DFT results

We ran HSE06 on Cd3Zn3S2Se4 [Cm] and found that its conventional cell volume is 595.8 Å³ and its number of formula units Z is 2.

When SrMgAg2Zn [C2] is calculated with PET-MAD-S 1.6 (machine-learned potential), the unit-cell volume (Z = 2) is 229.2 Å³.

When MgIn2TiN4 [P-6m2] is calculated with PET-OMat-S (machine-learned potential), the unit cell volume is 109.1 Å³ and the number of formula units Z is 1.

When BaSrPdAg [F-43m] is calculated with PET-OMat-S (machine-learned potential), the unit cell volume (Z = 4) is 488.0 Å³.

When BiNb3O10 [P-1] is calculated with r2SCAN, the volume of the conventional unit cell is 694.4 Å³ and the number of atoms in the cell is 56.

When La2AlFeO6 [P4/mmm] is calculated with PBE, the cell volume V (Z = 1) is 111.5 Å³ and the volume per atom is 11.15 Å³.

When La3ScAs4Te4 [Pm] is calculated with PBEsol, the unit cell volume is 312.1 Å³, the number of atoms in the cell is 12 and the volume per atom is 26.00 Å³.

We ran PBEsol on Nb2CSb MAX phase and found that its volume of the unit cell (Z = 2) is 124.1 Å³.

When BaHfS3 [Pnma] is calculated with r2SCAN+rVV10, the unit cell volume is 487.2 Å³ and the number of formula units Z is 4.

When AcCuOS [P4/nmm] is calculated with PBEsol, the volume of the unit cell (8 atoms) is 139.6 Å³.

We ran r2SCAN on U4Tc7Si6 [Im-3m] and found that its unit cell volume is 551.1 Å³ and its number of formula units Z is 2.

When Fe2Co4Si3Ge [Pmm2] is calculated with PET-OMat-S (machine-learned potential), the volume of the conventional unit cell is 120.9 Å³, the number of formula units Z is 1 and the volume per atom is 12.09 Å³.